Calculated properties

We ran r2SCAN+D3(BJ) on NaCuC2 [P4/mmm] and found that its unit cell volume is 66.73 Å³, its number of atoms in the cell is 4 and its volume per atom is 16.68 Å³.
We ran rev-vdW-DF2 on HfPt2SSe5 [P3m1] and found that its unit cell volume is 196.9 Å³ and its number of atoms in the cell is 9.
When PbCdCl4 [P4/mmm] is calculated with PET-MAD-S 1.6 (machine-learned potential), the cell volume V (6 atoms) is 154.7 Å³ and the volume per atom is 25.78 Å³.
We ran PBEsol on Ru2ZnAl3 [Cmmm] and found that its volume of the unit cell (Z = 2) is 161.7 Å³ and its volume per atom is 13.47 Å³.
We ran r2SCAN+rVV10 on RbPbTmBr6 [P312] and found that its unit-cell volume (Z = 1) is 343.2 Å³.
When Ba2CoNaN [P4/mmm] is calculated with PBEsol, the cell volume (5 atoms) is 120.7 Å³.
When FeNiSb [P-62m] is calculated with r2SCAN (remark: not the ground state), the conventional cell volume (9 atoms) is 139.0 Å³.
We ran Stillinger-Weber (force field) on ZnHg4S2Te3 [R3m] and found that its cell volume V (hexagonal axes) is 865.9 Å³ and its number of formula units Z is 3.
When Y2ScIn3Se6 [C2/m] is calculated with MACE-MPA-0 (machine-learned potential), the conventional cell volume is 675.4 Å³ and the number of atoms in the cell is 24.
When LaCuOS [P4/nmm] is calculated with r2SCAN, the unit cell volume is 134.8 Å³ and the number of formula units Z is 2.
When BaAuInGe2 [I4mm] is calculated with LDA, the conventional cell volume is 232.5 Å³, the number of formula units Z is 2 and the volume per atom is 23.25 Å³.
We ran r2SCAN+U on LiMgVF7 [C2221] and found that its cell volume V is 440.8 Å³, its number of formula units Z is 4 and its volume per atom is 11.02 Å³.
We ran r2SCAN on NbAs [I41md] and found that its conventional cell volume is 140.6 Å³ and its number of formula units Z is 4.
When Cd2PtSn [Cmc21] is calculated with PET-OMat-S (machine-learned potential), the volume of the unit cell (Z = 4) is 345.6 Å³.
When AlP3O9 [R32] is calculated with r2SCAN, the cell volume (hexagonal axes, Z = 3) is 605.7 Å³.
We ran r2SCAN on YScF6 [Pmn21] and found that its cell volume is 182.6 Å³ and its number of formula units Z is 2.
We ran r2SCAN on Ta2HfB6 [P6/mmm] and found that its unit cell volume (Z = 1) is 84.00 Å³.
When C10H17NO6 [P21] is calculated with r2SCAN+rVV10, the unit cell volume is 536.5 Å³ and the number of formula units Z is 2.
When WTeO6 [P4/mmm] is calculated with PBEsol, the conventional cell volume is 109.0 Å³ and the number of atoms in the cell is 8.
When Hg5Cu [P4/mmm] is calculated with PET-OMAD-S (machine-learned potential), the unit cell volume (Z = 1) is 123.0 Å³.
We ran TM on HfTe [P-6m2] and found that its unit cell volume is 45.20 Å³ and its number of atoms in the cell is 2.
When TlIrBr6 [R-3m] is calculated with rev-vdW-DF2, the unit cell volume (hexagonal axes) is 846.2 Å³, the number of formula units Z is 3 and the volume per atom is 35.26 Å³.
When La2PdNiSn2 [P-6m2] is calculated with r2SCAN (remark: doubtful: it relaxed to a cell whose proportions differ from the given one's by over 8%), the volume of the unit cell (Z = 1) is 150.6 Å³.
When L12 TaCo3 [Pm-3m] is calculated with PBEsol, the unit cell volume (Z = 1) is 46.17 Å³ and the volume per atom is 11.54 Å³.
When Ge2Bi2Se2Te3 [Cm] is calculated with SevenNet-0 (machine-learned potential), the cell volume is 565.4 Å³, the number of atoms in the cell is 18 and the volume per atom is 31.41 Å³.
When FeRuAl6 [Pmn21] is calculated with SevenNet-0 (machine-learned potential), the unit cell volume (Z = 2) is 261.7 Å³.
We ran PET-OMat-S (machine-learned potential) on HfGe2 [I4/mmm] and found that its unit cell volume is 108.3 Å³ and its number of formula units Z is 2.
We ran HSE06+D3 on SnI4 [Pa-3] and found that its unit-cell volume is 1698 Å³, its number of atoms in the cell is 40 and its volume per atom is 42.44 Å³.
When YC [C2/m] is calculated with optB86b-vdW, the conventional cell volume is 284.5 Å³, the number of atoms in the cell is 16 and the volume per atom is 17.78 Å³.
When PdAl2Sn2 [P-3m1] is calculated with PET-OMat-S (machine-learned potential), the conventional cell volume is 109.0 Å³, the number of formula units Z is 1 and the volume per atom is 21.80 Å³.
We ran r2SCAN on Nb3Al2Mo3 [Immm] and found that its volume of the conventional unit cell (16 atoms) is 261.7 Å³.
When cubic perovskite RbSnBr3 is calculated with r2SCAN+rVV10, the cell volume V (Z = 1) is 190.6 Å³ and the volume per atom is 38.12 Å³.